Computed values

Na2BiSbS3Se (space group Imm2), 1 + 1 superlattice; PET-OMAD-S (machine-learned potential); formation energy: -0.7 eV per atom
strontium fluoroberyllate (space group P2₁/c); DFT (r2SCAN); formation energy: -3.9 eV per atom
shandite Ni₃Sn₂S₂; DFT (PBE); formation energy: -0.4 eV per atom
ZrMoN2 (space group P-6m2); SevenNet-l3i5 (machine-learned potential); formation energy: -1.0 eV per atom
Na₆Ge₂O₇ (space group C2/c); DFT (r2SCAN); formation energy: -1.9 eV per atom
RbMg2Sb2 (space group I4/mmm); DFT (r2SCAN); formation energy: -0.6 eV per atom
Cs2OsO4F2 (space group Imm2); r2SCAN+rVV10; formation energy: -1.9 eV per atom
Hf₄Zr₄N (space group P3̄m1); DFT (r2SCAN); formation energy: -0.4 eV per atom
RbNaSeO₃ (space group P6₃mc); DFT (PBE); formation energy: -1.4 eV per atom
Pt₂ZrAl (space group P6₃/mmc); DFT (r2SCAN); formation energy: -1.2 eV per atom
Pb₂MgSe₂Te (space group I4/mmm); DFT (r2SCAN); formation energy: -0.8 eV per atom
NiFeCrO₄ (space group Imma); DFT (PBE); formation energy: -1.4 eV per atom